According to DFT-r2SCAN, HfFe4Ir (space group F-43m) has a net magnetic moment of 1.75 μB per atom. According to DFT-r2SCAN, YScAl2 (space group Fm-3m) has a mean Bader basin volume (Y) of 17.0 Å³, a mean Bader basin volume (Sc) of 13.2 Å³ and a mean Bader basin volume (Al) of 27.4 Å³. At the DFT-r2SCAN level, Hf3ZrO8 (space group Amm2) (+3% biaxial strain in the (001) plane) shows a longest distance from Zr to its first shell of neighbours of 2.101 Å and a strain normal to the (001) plane of -1.087 %. According to DFT-r2SCAN, double perovskite LiLa2RuO6 has a Curie Weiss temperature of -102 K. In the lab, LiLa2RuO6 (P21/c) shows a Curie-Weiss temperature of -170 K (double perovskite). According to r2SCAN+rVV10, a film of trigonal Ge2Sb2Te5(0001) on hexagonal ZnS(0001)A [4H polytype] has a work of separation of 0.45 J/m², a shortest distance across of 2.55 Å and an interface dipole of 0.05 eV. According to DFT-HSE06, C11H14N4O7 (space group P-1) has a computed band gap of 2.80 eV. At the DFT-r2SCAN level, the (101) surface of ZrFe4Al8 (space group I4/mmm) (ending in Al over Fe2Al2 and, on the other side, ending in Al over ZrFe2Al2) shows a mean surface energy of 1.94 J/m² and a mean tensile surface stress averaged over directions of 0.9 N/m. At the DFT-r2SCAN level, Ba3Pd4P4 (space group Pmmm) shows a states at the Fermi level of 0.29 per eV per atom.